{"compound": "Bi1 C2 Hf4 Se1", "space_group": "No. 187", "method": "DFT-r2SCAN", "real part ε_1 of the complex permittivity for 633 nm light": -0.53, "imaginary dielectric function ε_2(633 nm)": 16}
{"compound": "Mg16 Sn1 Zn12", "space_group": "No. 8", "method": "DFT-r2SCAN", "Bader partial charge averaged over Mg sites [e]": 1.41, "Bader partial charge averaged over Zn sites [e]": -1.72, "Bader partial charge averaged over Sn sites [e]": -1.91}
{"compound": "Ga2 Ge1 N4 Zn1(101) slab", "space_group": "No. 121", "system": "terminated by half a plane of Zn, with N beneath, from the bulk band edges", "method": "DFT-HSE06", "surface ionisation energy [eV]": 6.34}
{"compound": "Cs1 Cu1 Pa1 S4", "space_group": "No. 11", "method": "r2SCAN+rVV10", "Cu–S nearest-neighbor distance [Å]": 2.24, "Pa–S nearest-neighbor distance [Å]": 2.56, "Cs–S nearest-neighbor distance [Å]": 3.32}
{"compound": "Sc5As4S", "space_group": "Immm", "method": "DFT-r2SCAN", "Drude plasma frequency [eV]": 3.45, "square root of the mean-square Fermi velocity [×10⁵ m/s]": 6.62, "resistivity–mean free path product (ρλ) [×10⁻¹⁶ Ω m²]": 28.0, "minimum plasma frequency [eV]": 3.32, "largest principal value of ω_p [eV]": 3.63, "ρλ product along the best axis [×10⁻¹⁶ Ω m²]": 25.7}
{"compound": "Ge/Si(001) heterojunction with P on an interfacial Ge or Si site", "system": "areal density 1.69 × 10¹⁴ cm⁻²", "method": "DFT-r2SCAN", "substitutional impurity energy in the bulk of the silicon, referenced to the principal interfacial site [eV]": -0.04, "energy change on moving the solute from the main interface site to a substitutional site in the 6th Si atomic layer [eV]": -0.03, "E(Si site, 3rd atomic layer of Si) − E(main interface site) [eV]": 0.00, "E_rel (substitutional, Si atomic layer 2, main interface site = 0) [eV]": 0.05, "total energy with the impurity replacing Si in the first atomic layer of Si minus that with it at the main interface site [eV]": 0.13, "total energy with the impurity replacing Ge in the first atomic layer of Ge minus that with it at the main interface site [eV]": 0.16}
{"compound": "Ba1 Pt1 Sn2 Zn1", "space_group": "No. 129", "system": "neutral vacancy on the Pt sublattice, Pt-rich conditions", "method": "DFT-r2SCAN", "unrelaxed defect formation energy [eV]": 2.23, "change in total magnetic moment [Bohr magnetons]": 0.0}
{"compound": "C5H8Cl3MnNO", "space_group": "No. 14", "method": "r2SCAN+rVV10", "Néel point [K]": 3.0, "mean-field transition temperature T_MF [K]": 16, "paramagnetic Curie temperature θ_p [K]": -22, "total magnon bandwidth W_mag [meV]": 1.4, "highest magnon speed [km s⁻¹]": 0.64}